Calculated properties

Compound  Symmetry  System  Theory  Surface energy [J/m2]
Mn2FeN3  I4/mmm, no. 139  (112) face  r2SCAN meta-GGA  1.26